First-principles data

Within r²SCAN+rVV10, Ga2SnO3 (C2/m) is found to have a magnetic moment per formula unit of 0.00 μB.

Within EV93, BaH6Mo (R-3m) (remark: another spin order may be lower) is found to have a magnetic moment per formula unit of 2.37 μB.

Li5EuIn (Pnma) was studied in PBE+U, where its magnetic moment per formula unit equals 0.00 μB.

Within HSE, Cu2CdTiSe4 (I-42m) is found to have a magnetic moment per formula unit of 0.00 μB.

Within vdW-DF-cx, calcite-type vanadium(III) borate is found to have a magnetic moment per formula unit of 2.0 μB.

CuGePSe (R3m) was studied in r²SCAN, where its magnetic moment per formula unit equals 0.00 μB.

Fe2GeZr (Fm-3m) was studied in r²SCAN, where its magnetic moment per formula unit equals 0.00 μB.

ZrRhGe (Pnma) was studied in r²SCAN, where its magnetic moment per formula unit equals 0.00 μB.

Within r²SCAN, LiNi2 (P-3m1) (remark: doubtful; another spin order may be lower) is found to have a magnetic moment per formula unit of 1.16 μB.

YCoSi (P4/nmm) was studied in SOGGA, where its magnetic moment per formula unit equals 0.10 μB.

AsCuLaO (P4/nmm) was studied in r²SCAN, where its magnetic moment per formula unit equals 0.00 μB.

Within r²SCAN, Al7Ga9O24 (P1) is found to have a magnetic moment per formula unit of 0.00 μB.

Within r²SCAN+U, Fe11Mo6O32 (P-42m) (remark: the magnetic order is undecided) is found to have a magnetic moment per formula unit of 12.00 μB.

Within MS2, L12-ordered CoNi3 is found to have a magnetic moment per formula unit of 4.01 μB.

C14H14IMnO6 (P21) was studied in r²SCAN+rVV10, where its magnetic moment per formula unit equals 0.00 μB.

Within r²SCAN+rVV10, In8Sb16Sn4TcZn3 (P-4m2) is found to have a magnetic moment per formula unit of 0.84 μB.

Within r²SCAN, Nd3AlGe3 (Cmcm) (remark: 4f moments left out) is found to have a magnetic moment per formula unit of 0.00 μB.

B2NiO6Pb (R-3) was studied in r²SCAN+U+rVV10, where its magnetic moment per formula unit equals 0.00 μB.

Within r²SCAN, AlSn2Ti5 (I4/mcm) (remark: the magnetic order is undecided) is found to have a magnetic moment per formula unit of 0.00 μB.

Within rev-vdW-DF2, uranium diarsenide (P4/nmm) (remark: in its own antiferromagnetic order) is found to have a magnetic moment per formula unit of 0.00 μB.

Ba8K8Nb8PoS31 (Pm) was studied in HSEsol, where its magnetic moment per formula unit equals 0.00 μB.

sodium rhenate(VII) (P-1) was studied in GGA-PBE, where its magnetic moment per formula unit equals 0.00 μB.

Within GGA-PBE, F6GaTl3 (P-31c) is found to have a magnetic moment per formula unit of 0.00 μB.

Ag2B2LuNaPt6 (R3m) was studied in r²SCAN, where its magnetic moment per formula unit equals 0.00 μB.

V4Zn2N (Fd-3m) was studied in r²SCAN (remark: the magnetic order is undecided), where its magnetic moment per formula unit equals 0.61 μB.

B2Co9Ge4 (I-42m) was studied in r²SCAN, where its magnetic moment per formula unit equals 6.87 μB.

AsDyTe (Pnma) was studied in r²SCAN (remark: 4f moments left out), where its magnetic moment per formula unit equals 0.00 μB.

CsLaMn4N4 (P4/mmm) was studied in r²SCAN, where its magnetic moment per formula unit equals 0.00 μB.

Within r²SCAN, Cu2KO3 (Cmmm) is found to have a magnetic moment per formula unit of 0.00 μB.

Within r²SCAN+rVV10, MoSnSe4 (Imm2) (remark: another spin order may be lower) is found to have a magnetic moment per formula unit of 1.53 μB.

Within r²SCAN+rVV10, C2FeSc (P4/nmm) (remark: other calculations of this phase find no net moment) is found to have a magnetic moment per formula unit of 1.81 μB.

Al2Ca5 (R-3m) was studied in r²SCAN, where its magnetic moment per formula unit equals 0.00 μB.